Simulation summary

Compound & Space group & Method & B$_R$ (300 K, r2SCAN) [GPa] \\
\hline
Al4CO4 & Cmc21 & r²SCAN, Reuss's bound at 300 K & 131.8 \\
diyttrium trisulfide & #167 & r²SCAN, Reuss's bound at 300 K & 74 \\
monoclinic europium(II) orthosilicate & - & r²SCAN, Reuss's bound at 300 K & 90.9 \\